Simulation summary

Calculations on triclinic Fe5O24P6Te [P1, no. 1] with r2SCAN+U yield a computed smallest valence-to-conduction band separation at the same k-point of 0.21 eV and a computed band-gap energy (incl. SOC) of 0.20 eV. Calculations on Mg6TiO8 [Fm-3m] with r2SCAN yield a computed smallest valence-to-conduction band separation at the same k-point of 4.19 eV. With HSE06, we obtain for monoclinic AsFe2S3 [Pm, no. 6] a computed smallest valence-to-conduction band separation at the same k-point of 0.07 eV. With GW (G0W0 from r2SCAN), we obtain for tetragonal B4H16LiY [P-42m, no. 111] a computed smallest valence-to-conduction band separation at the same k-point of 9.34 eV, a Z factor at the valence band edge of 0.81, a CBM quasiparticle weight Z of 0.84, a computed band-gap energy (incl. SOC) of 9.03 eV and a computed spin-orbit-corrected direct band-gap energy of 9.32 eV. Calculations on rhombohedral GaO4ScZn [R3m, no. 160] with r2SCAN yield a computed smallest valence-to-conduction band separation at the same k-point of 2.94 eV. Calculations on Cs2LaNpSe4 [P-3m1] with r2SCAN+rVV10 yield a computed smallest valence-to-conduction band separation at the same k-point of 0.89 eV and a computed band-gap energy (incl. SOC) of 0.40 eV. Calculations on hexagonal Ba4Cl2Ge3S9 [P63, no. 173] with r2SCAN yield a computed smallest valence-to-conduction band separation at the same k-point of 3.15 eV. In experiments on Ba4Cl2Ge3S9 (P63), the band gap is 2.91 eV (hexagonal). With HSE06, we obtain for Ag8TiS6 [Pmn21] a computed smallest valence-to-conduction band separation at the same k-point of 1.70 eV and a computed band-gap energy (incl. SOC) of 1.66 eV. Calculations on rhombohedral KNdTe2 [R-3m, no. 166] with HSE06 (remark: 4f levels left out) yield a computed smallest valence-to-conduction band separation at the same k-point of 2.69 eV, a computed band-gap energy (incl. SOC) of 1.57 eV and a computed spin-orbit-corrected direct band-gap energy of 2.49 eV. Calculations on alpha-H2Mg with HSE06 yield a computed smallest valence-to-conduction band separation at the same k-point of 5.78 eV and a computed band-gap energy (incl. SOC) of 4.85 eV. With HSE06+D3, we obtain for tetragonal Ag5CsTe3 [P42/mnm, no. 136] a computed smallest valence-to-conduction band separation at the same k-point of 0.56 eV. With r2SCAN+rVV10, we obtain for trigonal AgCl6Cs2Ru [P-3m1, no. 164] a computed smallest valence-to-conduction band separation at the same k-point of 0.63 eV. Calculations on Fr2LiMnH6 [P-3m1] with HSE06 yield a computed smallest valence-to-conduction band separation at the same k-point of 2.76 eV and a computed band-gap energy (incl. SOC) of 2.75 eV. With r2SCAN, we obtain for monoclinic MgO6Sr2U [P21/c, no. 14] a computed smallest valence-to-conduction band separation at the same k-point of 2.38 eV and a computed band-gap energy (incl. SOC) of 2.09 eV. Calculations on Li2ThSnSe4 [P2/m] with HSE06 yield a computed smallest valence-to-conduction band separation at the same k-point of 1.43 eV, a computed band-gap energy (incl. SOC) of 1.19 eV and a computed spin-orbit-corrected direct band-gap energy of 1.43 eV. Calculations on Cr2Ti3Sn(PO4)6 [P1] with HSE06 yield a computed smallest valence-to-conduction band separation at the same k-point of 1.59 eV and a computed band-gap energy (incl. SOC) of 1.56 eV. Calculations on monoclinic AlCl6Sc [C2, no. 5] with HSE06 yield a computed smallest valence-to-conduction band separation at the same k-point of 5.34 eV and a computed band-gap energy (incl. SOC) of 5.20 eV. With HSE06, we obtain for cubic BiK3S3 [P213, no. 198] a computed smallest valence-to-conduction band separation at the same k-point of 3.43 eV and a computed band-gap energy (incl. SOC) of 3.05 eV. Calculations on trigonal Ir2LaO6 [P-31m, no. 162] with r2SCAN yield a computed smallest valence-to-conduction band separation at the same k-point of 0.39 eV. With HSE06, we obtain for triclinic Cu2FeO24P6V3 [P1, no. 1] a computed smallest valence-to-conduction band separation at the same k-point of 0.28 eV. Calculations on tetragonal O6RuSr2Ti [I4/m, no. 87] with HSE06 yield a computed smallest valence-to-conduction band separation at the same k-point of 1.47 eV. Calculations on tetragonal Br5NbRb2S [I4mm, no. 107] with HSE06 yield a computed smallest valence-to-conduction band separation at the same k-point of 2.20 eV and a computed band-gap energy (incl. SOC) of 2.09 eV. With HSE06+D3, we obtain for zinc-blende MgSe a computed smallest valence-to-conduction band separation at the same k-point of 3.82 eV, a computed band-gap energy (incl. SOC) of 3.68 eV, a mass per unit volume of 3.40 g/cm3 and a formation energy ΔEcp relative to the most competing phases of 92 meV atom⁻¹. Experiment gives MgSe (F-43m) a band gap of 4.05 eV (zinc blende, 300 K). Experiment gives MgSe (cubic) a density of 4.2 g/cm³. Calculations on monoclinic Cl8CsCu2Os [C2/m, no. 12] with HSE06 yield a computed smallest valence-to-conduction band separation at the same k-point of 0.61 eV. With HSE06, we obtain for trigonal AsBaCd2Sb [P3m1, no. 156] a computed smallest valence-to-conduction band separation at the same k-point of 0.27 eV, a computed band-gap energy (incl. SOC) of 0.06 eV and a computed spin-orbit-corrected direct band-gap energy of 0.06 eV. Calculations on rhombohedral O15Pb5Ti2Zr3 [R3m, no. 160] with r2SCAN yield a computed smallest valence-to-conduction band separation at the same k-point of 3.08 eV and a computed band-gap energy (incl. SOC) of 2.96 eV. Calculations on Tl2CaBr4 [Pbam] with HSE06 yield a computed smallest valence-to-conduction band separation at the same k-point of 3.72 eV, a computed band-gap energy (incl. SOC) of 3.45 eV and a computed spin-orbit-corrected direct band-gap energy of 3.45 eV. Calculations on monoclinic Al2CaO4 [P21, no. 4] with HSE06 yield a computed smallest valence-to-conduction band separation at the same k-point of 6.12 eV and a computed band-gap energy (incl. SOC) of 6.01 eV. With r2SCAN+rVV10, we obtain for tetragonal Cl2Cs2F2Pb [I4/mmm, no. 139] a computed smallest valence-to-conduction band separation at the same k-point of 3.69 eV and a computed band-gap energy (incl. SOC) of 2.86 eV. Calculations on monoclinic CuF7Sr2 [C2/c, no. 15] with HSE06 yield a computed smallest valence-to-conduction band separation at the same k-point of 2.93 eV and a computed band-gap energy (incl. SOC) of 2.90 eV. Calculations on cubic CoH6KRb2 [Fm-3m, no. 225] with HSE06 yield a computed smallest valence-to-conduction band separation at the same k-point of 4.41 eV and a computed band-gap energy (incl. SOC) of 4.34 eV. With HSE06, we obtain for tetragonal AuCuGa2Te4 [I-4, no. 82] a computed smallest valence-to-conduction band separation at the same k-point of 0.92 eV, a computed band-gap energy (incl. SOC) of 0.66 eV and a computed spin-orbit-corrected direct band-gap energy of 0.66 eV.